Simulation summary

We ran HSE06, with r²SCAN's spin-orbit correction on ScSbS3 (Pnma, no. 62) (wavelength: 405, thickness: 400, diameter: 20, bias: 0.8, gap: HSE06, bands: semilocal) and found that its calculated bandgap of the photodiode absorber is 2.07 eV.

When PbS2 (lead(IV) sulfide) (R-3m, no. 166) (wavelength: 355, thickness: 2000, diameter: 80, bias: 5, gap: HSE06, bands: semilocal, permittivity: 17) is calculated with HSE06, with r²SCAN's spin-orbit correction (remark: with an input set by hand), the calculated bandgap of the photodiode absorber is 0.87 eV.